Simulation summary

1. BTiW (Cmcm): r²SCAN unit cell volume (12 atoms) 147.1 Å³
2. N2SiTh2 (I4/mmm): r²SCAN volume of the unit cell 210.6 Å³, number of formula units Z 2, volume per atom 21.06 Å³
3. HfMgO8Ta2 (P2): GGA-PBEsol cell volume V 138.2 Å³, number of formula units Z 1
4. In2GaAlP4 (I-4): GFN1-xTB (tight binding) unit-cell volume 381.2 Å³, number of formula units Z 2
5. SSeSn (Imma): r²SCAN volume of the conventional unit cell (24 atoms) 610.4 Å³
6. HoThSbO2 (P4/nmm): r²SCAN unit-cell volume 198.3 Å³, number of formula units Z 2
7. KCN (R3m): MACE-MPA-0+D3(BJ) (machine-learned potential) cell volume (hexagonal axes) 169.3 Å³, number of formula units Z 3
8. CdGa2O4 spinel: GGA-PBE unit cell volume (56 atoms) 670.7 Å³
9. Al2BInP4 (P3m1): PBEsol+D3(BJ) cell volume V 151.3 Å³, number of formula units Z 1, volume per atom 18.91 Å³
10. HgIn2Ni3 (P6/mmm): r²SCAN volume of the conventional unit cell (Z = 1) 102.5 Å³
11. Ir2Ni (Immm): r²SCAN unit cell volume 78.65 Å³, number of atoms in the cell 6
12. CuAgPtNiAl4 (Pmmm): GGA-PBEsol cell volume 108.7 Å³, number of atoms in the cell 8, volume per atom 13.59 Å³